{"compound": "Zr8C4O", "space_group": "No. 115", "system": "neutral C vacancy (site 1 of 3), 26-atom cell", "method": "HSE06", "mean density of states in a window of roughly ±0.4 eV centred on EF [states/eV per atom]": 0.395}
{"compound": "Sc6Sn2O", "space_group": "No. 164", "method": "HSE06", "mean density of states in a window of roughly ±0.4 eV centred on EF [states/eV per atom]": 0.802}
{"compound": "FeCo7", "space_group": "No. 225", "system": "neutral Fe vacancy, 32-atom cell", "method": "r2SCAN+rVV10", "mean density of states in a window of roughly ±0.4 eV centred on EF [states/eV per atom]": 0.726, "spin polarization near EF [%]": -66.53, "cell spin magnetic moment [μB]": 59.49, "highest spin moment of any atom [μB]": 2.944}
{"compound": "L12 Pt3In", "system": "Pb dopant on an In site, 25% Pb", "method": "vdW-DF2", "mean density of states in a window of roughly ±0.4 eV centred on EF [states/eV per atom]": 0.751}
{"compound": "GaAlBi2", "space_group": "No. 160", "system": "Te dopant on a Bi site (next to 3 Al and 1 Ga), 1 in 14", "method": "r2SCAN", "mean density of states in a window of roughly ±0.4 eV centred on EF [states/eV per atom]": 0.129}
{"compound": "V3Mo5N8", "space_group": "P-6m2", "method": "PBEsol", "mean density of states in a window of roughly ±0.4 eV centred on EF [states/eV per atom]": 0.424, "shear modulus (VRH average) [GPa]": 243.0, "VRH Young's modulus [GPa]": 598.0, "elastic stiffness coefficient c11 [GPa]": 643.3, "elastic stiffness coefficient c12 [GPa]": 200.2, "elastic stiffness coefficient c13 [GPa]": 212.5}
{"compound": "Pd2NiTe6", "space_group": "No. 162", "method": "LAK", "mean density of states in a window of roughly ±0.4 eV centred on EF [states/eV per atom]": 0.457}
{"compound": "MgCdB4", "space_group": "No. 47", "method": "r2SCAN+D4", "mean density of states in a window of roughly ±0.4 eV centred on EF [states/eV per atom]": 0.190}
{"compound": "NbVTe4", "space_group": "P-3m1", "system": "4 + 4 superlattice", "method": "rev-vdW-DF2", "mean density of states in a window of roughly ±0.4 eV centred on EF [states/eV per atom]": 0.756, "spin polarization near EF [%]": 16.67, "highest spin moment of any atom [μB]": 0.878}
{"compound": "LuScSe4", "space_group": "P4/nmm", "system": "2 + 2 superlattice", "method": "HSE06", "mean density of states in a window of roughly ±0.4 eV centred on EF [states/eV per atom]": 0.123}
{"compound": "CaLa2CSn", "space_group": "No. 123", "method": "vdW-DF-C09", "mean density of states in a window of roughly ±0.4 eV centred on EF [states/eV per atom]": 0.333}
{"compound": "Hf4Cu4Ge2Si2Bi3Sb", "space_group": "No. 42", "method": "LDA", "mean density of states in a window of roughly ±0.4 eV centred on EF [states/eV per atom]": 0.291}
{"compound": "Mg5GaSn", "space_group": "No. 123", "system": "Al dopant on a Ga site, 1 in 8", "method": "HISS", "remark": "doubtful", "mean density of states in a window of roughly ±0.4 eV centred on EF [states/eV per atom]": 0.220}
{"compound": "Nb3MoS5Se3", "space_group": "No. 156", "method": "PBEsol+SOC", "mean density of states in a window of roughly ±0.4 eV centred on EF [states/eV per atom]": 0.560}
{"compound": "In3Al5P6Sb2", "space_group": "No. 8", "method": "r2SCAN", "mean density of states in a window of roughly ±0.4 eV centred on EF [states/eV per atom]": 0.069}
{"compound": "Sc4TiVPt6", "space_group": "No. 12", "method": "PBEsol", "mean density of states in a window of roughly ±0.4 eV centred on EF [states/eV per atom]": 0.795, "spin polarization near EF [%]": 8.16, "shear modulus (VRH average) [GPa]": 40.69, "VRH Young's modulus [GPa]": 112.6, "highest spin moment of any atom [μB]": 2.252, "Poisson's ratio νH in the Hill approximation": 0.384}
{"compound": "Rh5PtAl6", "space_group": "C2/m", "system": "Pb substituting for Al (next to 6 Al, 2 Pt and 6 Rh), 1 in 18", "method": "PBEsol", "mean density of states in a window of roughly ±0.4 eV centred on EF [states/eV per atom]": 0.294}
{"compound": "TiRhPdGa", "space_group": "No. 119", "system": "Sn dopant on a Ga site, 1 in 8", "method": "PBEsol", "mean density of states in a window of roughly ±0.4 eV centred on EF [states/eV per atom]": 0.599}
{"compound": "ZrV2C", "space_group": "No. 63", "method": "optB88-vdW", "mean density of states in a window of roughly ±0.4 eV centred on EF [states/eV per atom]": 0.868}
{"compound": "AuCuSn2", "space_group": "No. 2", "system": "As dopant on a Sn site (site 3 of 3), 1 in 12", "method": "optPBE-vdW", "mean density of states in a window of roughly ±0.4 eV centred on EF [states/eV per atom]": 0.377}
{"compound": "TiW7", "space_group": "No. 115", "system": "Re dopant on a W site (site 2 of 3), 1 in 28", "method": "r2SCAN+SOC", "mean density of states in a window of roughly ±0.4 eV centred on EF [states/eV per atom]": 0.571}
{"compound": "La3LuLi4O4", "space_group": "I4mm", "system": "on the lattice of La3LuAg4O4", "method": "r2SCAN", "mean density of states in a window of roughly ±0.4 eV centred on EF [states/eV per atom]": 0.418}
{"compound": "Zr2CuAsP", "space_group": "No. 156", "system": "4 + 4 superlattice", "method": "optB88-vdW", "mean density of states in a window of roughly ±0.4 eV centred on EF [states/eV per atom]": 0.456}
{"compound": "Pt7Al", "space_group": "No. 225", "system": "neutral Pt vacancy (next to 12 Pt), 32-atom cell", "method": "r2SCAN", "mean density of states in a window of roughly ±0.4 eV centred on EF [states/eV per atom]": 0.987}